Calculations on Cu7Ag (P-1) with r²SCAN yield an energy above the convex hull of 61 meV atom⁻¹, a cohesive energy Ec of 3.71 eV atom⁻¹, a density of states at the Fermi energy of 0.28 per eV per atom, an unrenormalized Sommerfeld coefficient γ0 of 5.28 mJ/(mol K²) and a ρ_calc of 9.40 g cm⁻³.
Calculations on YNbO4 (I41/amd) with r²SCAN yield a S_vib at 50 K of 9.0 J/(mol K), a S_vib at 100 K of 35.4 J/(mol K), a S_vib at 200 K of 89.4 J/(mol K), a S_vib at 298 K of 132.0 J/(mol K), a S_vib at 600 K of 221.4 J/(mol K) and a S_vib at 1000 K of 294.0 J/(mol K).
With r²SCAN+rVV10, we obtain for La6AlTe2 (P-62m) an energy above the convex hull of 35 meV atom⁻¹, a cohesive energy Ec of 4.70 eV atom⁻¹, a density of states at the Fermi energy of 0.74 per eV per atom, an unrenormalized Sommerfeld coefficient γ0 of 15.75 mJ/(mol K²), a ρ_calc of 6.40 g cm⁻³ and an E_form (SOC) of -0.902 eV atom⁻¹.
Calculations on BaCa2LaRh (P4/mmm) with r²SCAN yield an energy above the convex hull of 31 meV atom⁻¹, a cohesive energy Ec of 3.41 eV atom⁻¹, a density of states at the Fermi energy of 0.85 per eV per atom, an unrenormalized Sommerfeld coefficient γ0 of 10.00 mJ/(mol K²) and a ρ_calc of 4.02 g cm⁻³.